1. vacancy-ordered double perovskite cesium hexachlorotellurate, H interstitial (H$_{\mathrm{i}}$): the study of a defect (r2SCAN+rVV10, against HSE06's band edges) mid-gap defect formation energy in the most favourable chemical-potential limit 1.51 eV
2. BaSnS3 (Pnma), interstitial H: the study of a defect (r2SCAN+rVV10, against HSE06's band edges, with one trapped carrier's self-interaction removed) mid-gap defect formation energy in the most favourable chemical-potential limit 0.64 eV
3. S$_3$ScY (Pnma), P dopant on a S site (P$_{\mathrm{S}}$): the study of a defect (r2SCAN+rVV10, against HSE06's band edges) mid-gap defect formation energy in the most favourable chemical-potential limit 1.13 eV
4. antifluorite dipotassium selenide (Fm-3m), K vacancy (V$_{\mathrm{K}}$): the study of a defect (r2SCAN+rVV10, against HSE06's band edges, with one trapped carrier's self-interaction removed) mid-gap defect formation energy in the most favourable chemical-potential limit 0.78 eV
5. Cd$_4$GeSe$_6$ (Cc), H interstitial (H$_{\mathrm{i}}$): the study of a defect (r2SCAN+rVV10, against HSE06's band edges) mid-gap defect formation energy in the most favourable chemical-potential limit 0.92 eV, formation energy of H_i⁺ at the VBM 0.09 eV
6. Ba$_2$P$_2$Se$_6$ (barium hexaselenodiphosphate(IV)) (P2$_1$/c), H interstitial (H$_{\mathrm{i}}$): the study of a defect (r2SCAN+rVV10, against HSE06's band edges) mid-gap defect formation energy in the most favourable chemical-potential limit 1.86 eV